Compound; Symmetry; Theory; Result
Pd4Au4Bi; C2/m; GGA-PBEsol; unit cell volume (18 atoms) 300.3 Å³
tetragonal beryllium fluoride; I-4m2, tetragonal; r2SCAN meta-GGA; volume of the unit cell (30 atoms) 552.6 Å³
gamma-lithium arsenate; -; GGA-PBE; "unit cell volume 355.5 Å³; number of atoms in the cell 32"
B2 IrSc; -; r2SCAN+rVV10; "cell volume V 32.82 Å³; number of formula units Z 1; volume per atom 16.41 Å³"
trigonal S₄Se₂Ti₃; P3m1, trigonal; r2SCAN+rVV10; unit cell volume (Z = 1) 181.9 Å³
orthorhombic nickel monosilicide; Pmmn, orthorhombic; optPBE-vdW; "cell volume V 47.75 Å³; number of atoms in the cell 4"
Sc2S2ICl; Pmm2; r2SCAN+D3; unit-cell volume (6 atoms) 156.9 Å³
In3As2Sb; I-4m2; GGA-PBEsol; "volume of the conventional unit cell 363.8 Å³; number of atoms in the cell 12; volume per atom 30.32 Å³"
KSmTe2; R-3m; r2SCAN+rVV10; "unit cell volume (hexagonal axes) 432.2 Å³; number of formula units Z 3"
orthorhombic Ag₃InO₂; Cmme, orthorhombic; GGA-PBEsol; "unit cell volume 430.4 Å³; number of atoms in the cell 24"
trigonal AlGaSb₂; P3m1, trigonal; MACE-MPA-0 (machine-learned potential); "unit cell volume 358.0 Å³; number of formula units Z 3"
orthorhombic AlBeS₄Sc; Pnma, orthorhombic; r2SCANh; volume of the unit cell (28 atoms) 564.2 Å³